{"formula": "Pb4SSe2Te", "sg": "R3m", "xc": "DFT (PBEsol)", "cell volume V (hexagonal axes) [Å³]": 692.4, "number of formula units Z": 3}
{"formula": "BaIrSn", "sg": "P4/nmm", "xc": "SOGGA", "cell volume V [Å³]": 161.8, "number of atoms in the cell": 6, "volume per atom [Å³]": 26.97}